DFT results

## Ti3Zn2Ga in P-3m1, on the lattice of Sc3Zn2Ga
HSE results
calculated band gap: 0.00 eV

## ordered Cd₀.₄Hg₀.₆Se in R3m, No. 160
rev-vdW-DF2 results
calculated band gap: 0.00 eV

## Ta₂CuAl₅ in P4/mmm, No. 123
WC results
calculated band gap: 0.00 eV

## AgFe₂IO₆ in R3, No. 146
HSE results
calculated band gap: 3.33 eV

## Cs2Pb2Po(CO3)F2 in P-6m2
r²SCAN results
calculated band gap: 1.38 eV

## Tl3AsS3 in R3m
vdW-DF-cx results
calculated band gap: 0.67 eV

## PdRu₇Si₄ in I4̄2m, No. 121, in the unit cell of PdPt₇Si₄
HSE12 results
calculated band gap: 0.00 eV

## Co3Rh in P63/mmc
HSE results
calculated band gap: 0.00 eV

## C7H11N3O3 in P-1
r2SCAN+rVV10 results
calculated band gap: 2.70 eV

## LaSc₂O₄ in Fd3̄m, No. 227
HSE results
calculated band gap: 0.00 eV

## K2Cu3CdF12 in R-3m
HSE results
calculated band gap: 0.00 eV

## Lu₂Zr₂O₇ in C2/m, No. 12
r²SCAN results
calculated band gap: 4.64 eV